Simulation summary

compound, symmetry, method, Frohlich binding (hole) [meV], Frohlich binding (electron) [meV]
AlAs, -, r2SCAN meta-GGA, 15, 11
chalcopyrite InGaP2, No. 122, r2SCAN meta-GGA, 12, 6
Cu2Ga2TeS3, No. 5, r2SCAN meta-GGA, 14, 7